Computed values

DFT (r2SCAN) gives recoil-free γ-ray resonance absorption by antimony-121 in TiSbS2 (space group C2/c, #15) an isomer shift against InSb (Sb) of -4.84 mm/s, a quadrupole coupling (Sb) of -12.64 mm/s, a field gradient Vzz (Sb) of 28.8 ×10²¹ V/m² and a field gradient's asymmetry (Sb) of 0.10.
r2SCAN+rVV10 predicts that recoil-free γ-ray resonance absorption by antimony-121 in BaPt2BiSb (space group P2_1/m, #11) has an isomer shift against InSb (Sb) of -0.08 mm/s, a quadrupole coupling (Sb) of 7.43 mm/s, a field gradient Vzz (Sb) of -16.9 ×10²¹ V/m² and a field gradient's asymmetry (Sb) of 0.35.